DFT results

tetragonal Li2InGaTe4 [#82] / DFT (r2SCAN) / unit cell volume 507.5 Å³ / number of formula units Z 2
monoclinic YCo(BO3)2 [#13] / r2SCAN+U / unit cell volume (Z = 2) 208.0 Å³ / volume per atom 10.40 Å³
1T-Ta2CS2 / DFT (r2SCAN) / cell volume (Z = 1) 83.10 Å³ / volume per atom 16.62 Å³
tetragonal InGa2P3 [#119] / SevenNet-0 (machine-learned potential) / volume of the unit cell 270.1 Å³ / number of atoms in the cell 12 / volume per atom 22.51 Å³
tetragonal Ti2Cu4Ni2B [#139] / BEEF-vdW / unit cell volume 223.8 Å³ / number of atoms in the cell 18
trigonal TiNbMo [#156] / DFT (r2SCAN) / cell volume (3 atoms) 50.07 Å³
tetragonal MnCo4Ni4 [#139] / hybrid DFT (HSE06) (remark: doubtful) / conventional cell volume (Z = 2) 219.7 Å³
CsRbGeF4Br2 [I-4m2] / DFT (r2SCAN) / volume of the conventional unit cell (18 atoms) 486.6 Å³
pyrite-type RuTe2 / PET-OMat-S (machine-learned potential) / unit-cell volume 268.8 Å³ / number of formula units Z 4 / volume per atom 22.40 Å³
Hg3STe2 [Cc] / hybrid DFT (HSE06) / unit cell volume 767.0 Å³ / number of formula units Z 4
orthorhombic LaMgSn [#62] / DFT (r2SCAN) / volume of the conventional unit cell 340.7 Å³ / number of formula units Z 4
Cu3PaTe4 [P-43m] / DFT (r2SCAN) / volume of the unit cell (8 atoms) 232.4 Å³
CaCu5-type LaCu5 / optB86b-vdW / volume of the unit cell (Z = 1) 93.79 Å³
tetragonal NaMnBi [#129] / DFT (PBE) / volume of the conventional unit cell 154.1 Å³ / number of formula units Z 2
tetragonal (NH4)8(ClO4)(IO4)7 [#81] / HSE06+D3 / volume of the unit cell (80 atoms) 880.8 Å³ / volume per atom 11.01 Å³
tetragonal KAc2CuO5 [#127] / DFT (r2SCAN) / unit-cell volume 291.4 Å³ / number of atoms in the cell 18